compound, symmetry, system, theory, result, experimental value
ScInS3, No. 11, -, rVV10, lowest optical phonon at the zone centre (negative if imaginary) 28.77 cm⁻¹, -
GaSeBr, No. 11, in the GaSeCl lattice, HSE06+D3, lowest optical phonon at the zone centre (negative if imaginary) 45.93 cm⁻¹, -
InCu, P63/mmc, -, DFT (r2SCAN), lowest optical phonon at the zone centre (negative if imaginary) 100.6 cm⁻¹, -
Ca3InO, Pm-3m, -, MACE-MPA-0 (machine-learned potential), lowest optical phonon at the zone centre (negative if imaginary) 94.05 cm⁻¹, -
Co2N, No. 58, -, HSEsol, lowest optical phonon at the zone centre (negative if imaginary) 177.8 cm⁻¹, -
K2NaAuO, No. 123, -, DFT-PBEsol, lowest optical phonon at the zone centre (negative if imaginary) 33.14 cm⁻¹, -
FeCd2, No. 63, -, DFT-PBEsol, lowest optical phonon at the zone centre (negative if imaginary) 36.57 cm⁻¹, -
LuRh2PtB, P4/mmm, -, DFT (r2SCAN), lowest optical phonon at the zone centre (negative if imaginary) 87.65 cm⁻¹, -
TiPt8, No. 139, -, GFN1-xTB (tight binding), lowest optical phonon at the zone centre (negative if imaginary) 75.14 cm⁻¹, -
AuInSb, P3m1, -, SevenNet-l3i5 (machine-learned potential), lowest optical phonon at the zone centre (negative if imaginary) 75.99 cm⁻¹, -
Al2B, No. 164, -, HSE06+D3(BJ), lowest optical phonon at the zone centre (negative if imaginary) 304.2 cm⁻¹, -
ordered Sn0.5Ge0.5, No. 156, under biaxial strain of +0.75% in the (11-20) plane, MACE-MPA-0+D3(BJ) (machine-learned potential), lowest optical phonon at the zone centre (negative if imaginary) 35.16 cm⁻¹, -
Zr2SnS2Se4, No. 156, uniaxial strain ε = +1.2% along [11-20], r2SCAN+D3(BJ), lowest optical phonon at the zone centre (negative if imaginary) 21.06 cm⁻¹, -
PtSeTe, No. 12, under +1.5% shear between [010] and [001], r2SCAN+D3(BJ), lowest optical phonon at the zone centre (negative if imaginary) 76.29 cm⁻¹, -
alpha-PbO, P4/nmm, -0.8% uniaxial strain along [100], DFT (LDA), lowest optical phonon at the zone centre (negative if imaginary) 90.79 cm⁻¹, -
ZrF4, Fdd2, -, DFT-PBEsol, lowest optical phonon at the zone centre (negative if imaginary) 75.45 cm⁻¹; mean electronic relative permittivity 2.288; long-wavelength refractive index (mean over directions) 1.513, "ZrF4 (monoclinic, C2/c): refractive index 1.59 (at 589 nm, single value)"
BaMgOPo, No. 186, under biaxial strain of +2% in the (0001) plane, DFT (r2SCAN), lowest optical phonon at the zone centre (negative if imaginary) 38.25 cm⁻¹, -
SrCaSb, No. 139, -, BEEF-vdW, lowest optical phonon at the zone centre (negative if imaginary) 62.18 cm⁻¹, -
L12 Ni3Si, -, under +6.75% shear between [110] and [001], HSE12s, lowest optical phonon at the zone centre (negative if imaginary) 160.2 cm⁻¹, -
MoRu, No. 187, -, PET-MAD-S 1.6 (machine-learned potential), lowest optical phonon at the zone centre (negative if imaginary) 117.0 cm⁻¹, -
TiAgAl6, No. 123, -, HISS, lowest optical phonon at the zone centre (negative if imaginary) 40.41 cm⁻¹, -
BaAuCuGe2, I-4m2, -, DFT-PBEsol, lowest optical phonon at the zone centre (negative if imaginary) 16.02 cm⁻¹, -
NaLi2MoF6, R-3, -, DFT-PBEsol, lowest optical phonon at the zone centre (negative if imaginary) 110.6 cm⁻¹, -
ordered Sr0.5Ca0.5I2, No. 10, under biaxial strain of +2% in the (100) plane, rVV10, lowest optical phonon at the zone centre (negative if imaginary) 35.98 cm⁻¹, -